First-principles data

crystal; space group; functional; harmonic vibrational heat capacity at 298 K calculated with r2SCAN [J/(mol K)]
Co2ZnGe; Fm-3m, #225; r²SCAN, harmonic, at constant volume; 92.4
orthorhombic perovskite bismuth indate (BiInO3); Pna21, #33; r²SCAN, harmonic, at constant volume; 104.5